Computed values

* calcium nitride chloride (Ca2NCl) [R-3m, #166], holes: HSE06 with spin–orbit coupling (remark: The holes are so heavy that they may hop rather than move in bands, which the calculation assumes) Seebeck coefficient at 900 K (doping 1e+18 per cm³) 931 μV/K, Seebeck coefficient at 900 K (doping 1e+19 per cm³) 732 μV/K, Seebeck coefficient at 900 K (doping 1e+20 per cm³) 534 μV/K, Seebeck coefficient at 900 K (doping 1e+21 per cm³) 335 μV/K
* CuMg2(PO4)2 [P-1, #2]: r2SCAN+U mean Bader charge (Cu) 1.28 e, mean Bader charge (Mg) 1.78 e, mean Bader charge (P) 3.88 e, mean Bader charge (O) -1.58 e